First-principles data

antiperovskite Nd$_3$SnN [Pm$\bar{3}$m] by r2SCAN meta-GGA (remark: 4f moments left out) → total magnetic moment per formula unit 0.00 μB
cubic Ca$_3$Pt$_2$Ga intermetallic [Fd$\bar{3}$m] by GGA-PBEsol → total magnetic moment per formula unit 0.49 μB
tetragonal La$_4$Co$_3$In$_{16}$ intermetallic [P4/mmm] by r2SCAN meta-GGA → total magnetic moment per formula unit 0.00 μB
Pd3Ti2Ta2O12 [C2/m] by r2SCAN+U → total magnetic moment per formula unit 0.00 μB
tetragonal Fe$_5$GaSn$_2$ intermetallic [P4/mmm] by GGA-PBEsol (remark: another spin order may be lower) → total magnetic moment per formula unit 9.08 μB
tetragonal CaNiGeN [P4/nmm] by r2SCAN meta-GGA → total magnetic moment per formula unit 0.00 μB
monoclinic Pt$_4$Si$_3$As [P2$_1$] by GGA-PBEsol → total magnetic moment per formula unit 0.00 μB
cubic LiHoRh$_2$ intermetallic [Fm$\bar{3}$m] by r2SCAN meta-GGA (remark: 4f moments left out) → total magnetic moment per formula unit 0.00 μB
monoclinic CsRbSiTe$_3$ [C2/m] by r2SCAN+rVV10 → total magnetic moment per formula unit 0.00 μB
monoclinic ScSiTe$_3$ [P2$_1$/m] by r2SCAN+rVV10 → total magnetic moment per formula unit 0.00 μB
triclinic Y$_{16}$Mo$_{15}$O$_{48}$Te [P$\bar{1}$] by HSE06 hybrid DFT (remark: the magnetic order is undecided) → total magnetic moment per formula unit 2.00 μB
orthorhombic BaLaSiO$_3$N [Pnma] by r2SCAN meta-GGA → total magnetic moment per formula unit 0.00 μB
Fe4Co2PdNi3 [Amm2] by BEEF-vdW (remark: another spin order may be lower) → total magnetic moment per formula unit 16.30 μB
WV2SnS8 [P2/m] by BEEF-vdW (remark: doubtful: it relaxed to a cell whose proportions differ from the given one's by over 8%; another spin order may be lower) → total magnetic moment per formula unit 2.07 μB
orthorhombic tungsten iron boride WFeB [Fmmm] by GGA-PBE → total magnetic moment per formula unit 0.00 μB
CsMoO2F3 [Imma] by HSE06 hybrid DFT → total magnetic moment per formula unit 0.00 μB